AgMnPdO<sub>4</sub> (silver manganese palladium oxide) (Imma, orthorhombic) by r2SCAN+U → isochoric heat capacity (50 K) 24.5 J/(mol K), isochoric heat capacity (100 K) 56.0 J/(mol K), isochoric heat capacity (200 K) 107.8 J/(mol K), isochoric heat capacity (298 K) 135.8 J/(mol K), isochoric heat capacity (600 K) 163.1 J/(mol K), isochoric heat capacity (1000 K) 170.1 J/(mol K)